Within r2SCAN, ordered K0.5Na0.5BO2 in R32 is found to have an energy of formation of -2.42 eV/atom.
Mn(IO3)F in Pnma was studied in r2SCAN, where its energy of formation equals -1.24 eV/atom.
Within r2SCAN+rVV10, ordered RbI0.6Br0.2Cl0.2 in R3m is found to have an energy of formation of -1.86 eV/atom.
BO3Sb in P21/c was studied in r2SCAN, where its energy of formation equals -1.94 eV/atom.
Within r2SCAN+rVV10, SrZrSe3 in R-3 is found to have an energy of formation of -1.83 eV/atom.
Within LAK, Na5PSiZn in P-6m2 is found to have an energy of formation of -0.25 eV/atom.
Within r2SCAN+U, F6InLu in R-3 is found to have an energy of formation of -3.58 eV/atom.
Within PBEsol, ZrPd2Si2 in I4/mmm is found to have an energy of formation of -0.87 eV/atom.